DFT results

We ran r²SCAN shifted to the HSE06 gap on Pa2MoO6 in I4/mmm and found that its n(0) is 3.91, its electronic part of the relative permittivity (ε<sub>el</sub>) is 15.3, its RI at 589 nm is 1.81, its zero-frequency electronic birefringence Δn(0) is 0.957, its optical anisotropy Δn (589 nm) is 0.778 and its optical absorption edge at 1 μm⁻¹ (direct transitions only) is 0.74 eV.
When Br6 In5 K1 in No. 12 is calculated with r²SCAN+rVV10, the K 3p orbital occupancy per atom is 6.0, the potassium 3p band centre (filled states only, valence band top at zero) is -13.53 eV, the In 5s orbital occupancy per atom is 1.9, the indium 5s band centre (filled states only, valence band top at zero) is -2.95 eV, the In 5p orbital occupancy per atom is 0.8 and the Br 4p orbital occupancy per atom is 5.4.
We ran r²SCAN with HSE06 band edges on an IrSi/3C-SiC(001) Schottky contact (remark: this method failed its lab check) and found that its Schottky barrier to the conduction band is 0.56 eV and its Schottky barrier to the valence band is 1.66 eV.
We ran r2SCAN on B1 C1 Fe1 La1 in No. 129 and found that its bulk modulus B is 117 GPa.
We ran r2SCAN on Gd1 Os2 Si2 in No. 139 and found that its orbital-resolved DOS at E<sub>F</sub> for Gd 5d (eV⁻¹ per Gd atom) is 0.58, its orbital-resolved DOS at E<sub>F</sub> for Gd 4f (eV⁻¹ per Gd atom) is 0.035, its orbital-resolved DOS at E<sub>F</sub> for Os 5d (eV⁻¹ per Os atom) is 0.72 and its orbital-resolved DOS at E<sub>F</sub> for Si 3p (eV⁻¹ per Si atom) is 0.16.
We ran r²SCAN shifted to the HSE06 gap on C6 Fe1 Fr2 N6 Zn1 in No. 225 and found that its optical absorption edge at 10 μm⁻¹ (direct transitions only) is 6.24 eV, its α<sub>direct</sub> at λ = 589 nm is 0.00 per μm and its ideal solar cell efficiency for a 0.5 μm thick absorber with direct absorption only is 0.0 %.
We ran r²SCAN and r²SCAN+rVV10 on β-Ag<sub>2</sub>HgI<sub>4</sub> (remark: signs depend on the cell's orientation) and found that its electro-optic coefficient r<sub>41</sub> is -13.2 pm/V, its electro-optic coefficient r<sub>63</sub> is -10.2 pm/V, its electro-optic coefficient r<sub>51</sub> is 1.58 pm/V and its electro-optic coefficient r<sub>13</sub> is 1.28 pm/V.
When Na3 O3 Sc1 in No. 221 is calculated with HSE06, the formation enthalpy is -2.14 eV atom⁻¹.
When a vacant cadmium site in Ag1 Cd1 Cu1 Se4 Sn1 in No. 82 is calculated with r²SCAN+rVV10 with HSE06 band edges (remark: further charges may be stable), the ε(1−/2−) − E<sub>v</sub> is 0.22 eV and the E<sub>c</sub> − ε(1−/2−) is 0.39 eV.
We ran r²SCAN+rVV10 on Mg3 Sb2 in No. 12 and found that its mean Bader charge on magnesium atoms is 1.57 e and its mean Bader charge on antimony atoms is -2.35 e.
We ran PBEsol on Ag5 Cu3 in No. 123 (uniaxial [110] strain of -0.75%) and found that its lowest Γ-point phonon frequency excluding acoustic modes (imaginary reported as negative) is 51.31 cm-1.
When Au1 Fe1 Zn6 in No. 123 is calculated with r2SCAN, the bulk modulus B is 116 GPa.
We ran HSE06 on Cl6 Fr1 Ru1 in No. 166 and found that its theoretical direct gap E<sub>g</sub>^dir is 1.60 eV.
We ran r2SCAN on Bi4 O11 Ru2 in No. 2 (at 300 kelvin) and found that its intragranular κ<sub>lat</sub> along the a axis (grain size 100 nm) is 1.5 W/(m K), its phonon thermal conductivity in the b direction inside one 100 nm grain is 1.9 W/(m K) and its grain-interior phonon thermal conductivity parallel to c at 100 nm grain size is 1.3 W/(m K).
When Sc2CuSi in P21/m is calculated with r2SCAN, the Fermi-level density of states is 0.61 per eV per atom.
When Al2 Au2 Ni3 in No. 166 is calculated with r2SCAN, the elastic stiffness constant C<sub>11</sub> is 235 GPa, the elastic stiffness constant C<sub>12</sub> is 144 GPa, the elastic stiffness constant C<sub>13</sub> is 114 GPa, the elastic stiffness constant C<sub>33</sub> is 201 GPa, the elastic stiffness constant C<sub>44</sub> is 39.8 GPa and the elastic stiffness constant C<sub>14</sub> is -14.1 GPa.